hexagonal Ba2AgCuAs2 [#187] by PBEsol → average volume per atom 25.6 A^3/atom
orthorhombic Mg3Gd2Ni2(110) surface [#65], d_slab = 7.6 Å by HSE06 → electron work function 3.29 eV
trigonal TlSbO3 [#163] by HSE06 → theoretical bandgap energy 3.24 eV
orthorhombic InGaBSb3(100) surface [#44], d_slab = 4.1 Å by HSE06 → surface electron affinity 3.77 eV
tetragonal Ti3Ni4Bi2Sb2 [#121], electrons by HSE06 + SOC → Seebeck coefficient S at T = 900 K and doping concentration 1e+18 cm⁻³ -96 μV/K, Seebeck coefficient S at T = 900 K and doping concentration 1e+19 cm⁻³ -350 μV/K, Seebeck coefficient S at T = 900 K and doping concentration 1e+20 cm⁻³ -320 μV/K, Seebeck coefficient S at T = 900 K and doping concentration 1e+21 cm⁻³ -149 μV/K
w-AlN by HSE06+D3 → formation energy from the elements -1.59 eV/atom [experimental value: formation enthalpy = -76.47 kcal/mol (single crystal, 298.15 K, direct nitridation calorimetry)]
triclinic Ba5As2 [#2], V_Ba^{0} defect (3-fold site), periodic cell with 28 atoms by r2SCAN → D(E) averaged from about 0.4 eV below to about 0.4 eV above EF 0.818 states/eV per atom
orthorhombic RbSrBr2Cl [#63] by r2SCAN+rVV10 → formation energy from the elements -2.40 eV/atom